With r²SCAN, we obtain for SSb₃Te (P2/c) ((2,2) superlattice) a mean distance from Te to its 6 nearest neighbours of 3.251 Å and a mean distance from S to its 6 nearest neighbours of 3.166 Å.